First-principles data

PET-OMat-S (machine-learned potential) predicts that MnK2I3Cl3 (Fmm2) has a unit cell volume (Z = 4) of 1243 Å³.